Simulation summary

CdAs2 (space group P41212), temperature: 300, bands: hse06, carriers: holes, doping: 19 by r2SCAN's bands fitted to HSE06's (with spin-orbit coupling) => band gap of the bands used, in HSE06 with spin-orbit coupling 1.51 eV
ordered Cu$_2$Cd$_{0.5}$Zn$_{0.5}$SnS$_4$ (space group P$\bar{4}$2m) by r2SCAN's bands fitted to HSE06's (with spin-orbit coupling) => band gap of the bands used, in HSE06 with spin-orbit coupling 1.13 eV
ScSiTe$_3$ (space group R$\bar{3}$), temperature: 900, bands: hse06, carriers: electrons, doping: 19 by r2SCAN's bands fitted to HSE06's (with spin-orbit coupling) => band gap of the bands used, in HSE06 with spin-orbit coupling 1.05 eV
Rb$_4$HgGa$_{12}$Sb$_6$P$_4$ (space group I$\bar{4}$3m), temperature: 900, bands: hse06, carriers: electrons, doping: 19 by r2SCAN's bands fitted to HSE06's (with spin-orbit coupling) => band gap of the bands used, in HSE06 with spin-orbit coupling 1.17 eV